DFT results

When CsF6GeLi in C2 is calculated with DFT-HSE06, the median energy of the optical transitions is 16.66 eV.